formula & space group & system & theory & result \\
\hline
Li2PtH6 & Fm-3m & uniaxial [110] strain of +2% & HSE06+BSE & lowest bright exciton energy 4.802 eV; RI at 589 nm (incl. excitons) 2.252 \\
Rb2PdH6 & Fm-3m & -0.8% uniaxial strain along [110] & HSE06+BSE & lowest bright exciton energy 3.823 eV; RI at 589 nm (incl. excitons) 1.972 \\
CsRbNiH4 & I-4m2 & - & HSE06+BSE & lowest bright exciton energy 1.591 eV \\
BaPtO3 & P6322 & - & G0W0+BSE & lowest bright exciton energy 3.464 eV \\
PdSeO4 & C2/c & - & HSE06+BSE & lowest bright exciton energy 2.909 eV \\
2H-BaNiO3 & P63/mmc & - & HSE06+BSE & lowest bright exciton energy 2.750 eV \\